Computed values

With r²SCAN, we obtain for SnZnSi₂O₆ (#15) a DOS effective mass md* of the conduction band of 3.0 m_0, a CB effective density of states at room temperature of 1.3e+20 cm⁻³, an energy of the next conduction band above the lowest one of 0.16 eV, a valence-band hole effective mass of 5.3 m_0, a density of states effective mass of holes of 5.6 m_0 and a valence-band effective DOS at room temperature of 3.3e+20 cm⁻³. With r²SCAN+U, we obtain for Mn₂V₃SbP₆O₂₄ (#1) a DOS effective mass md* of the conduction band of 12 m_0, a CB effective density of states at room temperature of 1.1e+21 cm⁻³, a separation between the lowest conduction band and the next one of the same spin of 0.12 eV, an energy distance to the bottom of the conduction band of opposite spin of 0.11 eV, a density of states effective mass of holes of 12 m_0 and a valence-band effective DOS at room temperature of 1e+21 cm⁻³. Calculations on GaZn₃AgS₅ (#1) with r²SCAN yield a DOS effective mass md* of the conduction band of 0.20 m_0, a CB effective density of states at room temperature of 2.2e+18 cm⁻³, an energy of the next conduction band above the lowest one of 0.89 eV, a valence-band hole effective mass of 1.7 m_0, a density of states effective mass of holes of 2.1 m_0 and a valence-band effective DOS at room temperature of 7.7e+19 cm⁻³. Calculations on C₂₆H₂₂Br₂N₂O₂ (#2) with r²SCAN+rVV10 yield a DOS effective mass md* of the conduction band of 6.7 m_0, a CB effective density of states at room temperature of 4.4e+20 cm⁻³, an energy of the next conduction band above the lowest one of 0.22 eV, a valence-band hole effective mass of 10 m_0, a density of states effective mass of holes of 9.3 m_0 and a valence-band effective DOS at room temperature of 7.1e+20 cm⁻³. Calculations on Li3NbO4 (I-43m) with r²SCAN yield a DOS effective mass md* of the conduction band of 3.0 m_0, a CB effective density of states at room temperature of 1.3e+20 cm⁻³, an energy of the next conduction band above the lowest one of 0.00 eV, a valence-band hole effective mass of 9.4 m_0, a density of states effective mass of holes of 17 m_0 and a valence-band effective DOS at room temperature of 1.7e+21 cm⁻³. With r²SCAN+rVV10, we obtain for C₈H₁₈F₆O₆P₂S₂ (#166) a DOS effective mass md* of the conduction band of 7.3 m_0, a CB effective density of states at room temperature of 5e+20 cm⁻³, an energy of the next conduction band above the lowest one of 0.00 eV, a valence-band hole effective mass of 32 m_0, a density of states effective mass of holes of 17 m_0 and a valence-band effective DOS at room temperature of 1.7e+21 cm⁻³.